NHCl4 (P21/m, No. 11) by r2SCAN+D4 -> cell volume (12 atoms) 266.8 Å³
ordered W0.5Mo0.5 (Cmme, No. 67) by r²SCAN -> volume of the conventional unit cell 126.2 Å³, number of atoms in the cell 8, volume per atom 15.78 Å³
SnWO5 (Cm, No. 8) by PBEsol -> volume of the conventional unit cell (Z = 6) 535.1 Å³
PbCd3S4 (Pm, No. 6) by LDA -> unit cell volume (8 atoms) 198.7 Å³
BaAsO3 (Fm-3m, No. 225) by PBEsol -> volume of the unit cell (Z = 8) 516.0 Å³
CsAgBe2F6 (C2/c, No. 15) by r²SCAN -> unit cell volume 585.6 Å³, number of atoms in the cell 40
SnGe2 (I41/amd, No. 141) by r²SCAN -> volume of the unit cell (Z = 4) 321.6 Å³
strontium manganese trioxide (I4/mcm, No. 140) by PET-OMat-S (machine-learned potential) -> conventional cell volume (Z = 4) 233.3 Å³